CoSiP (Pmn2₁) was studied in r2SCAN, where its net magnetic moment equals 0.14 μB per formula unit.
Ti₂Cr₂AlC₃ MAX phase was studied in r2SCAN (remark: other calculations of this phase find no net moment), where its net magnetic moment equals 3.54 μB per formula unit.
NaMn2O3 (C2/m) was studied in r2SCAN, where its net magnetic moment equals 0.00 μB per formula unit.
MnRu₃ (P6₃/mmc) was studied in OFR2, where its net magnetic moment equals 0.9 μB per formula unit.